DFT results

NbP₄S₁₀Cl₅ (P1̄) | r2SCAN+rVV10 shifted to the HSE06 gap | calculated absorption onset energy minus bandgap 0.07 eV | photon energy at which the direct absorption coefficient reaches 10 μm⁻¹ 3.60 eV | α at 589 nm (direct transitions only) 0.98 per μm | limiting efficiency of a 0.5-micrometre-thick solar cell based on the direct absorption spectrum 18.8 %
Zr₂BeBN (P6₃/mmc) | r2SCAN meta-GGA | crystal density 6.14 g/cm^3 | E_hull (compound itself excluded from the hull) -12 meV/atom | crystal binding energy relative to isolated atoms 6.43 eV atom⁻¹ | N(E_F) 0.12 per eV per atom
SnHPO₃ (Cc) | r2SCAN+rVV10 | electric field gradient (EFG) V_zz at tin nuclei -24.6 ×10²¹ V/m² | Sn-site field-gradient asymmetry parameter 0.21 | electric field gradient (EFG) V_zz at hydrogen nuclei 1.69 ×10²¹ V/m² | H-site field-gradient asymmetry parameter 0.01 | abs(C_Q) for H 0.117 MHz | H NQR frequency ν_NQR (highest line) 0.088 MHz
ScZn₃P₃ (P6₃/mmc) | r2SCAN meta-GGA | average volume of scandium atoms by Bader partitioning 10.9 Å³ | average volume of zinc atoms by Bader partitioning 14.0 Å³ | average volume of phosphorus atoms by Bader partitioning 25.0 Å³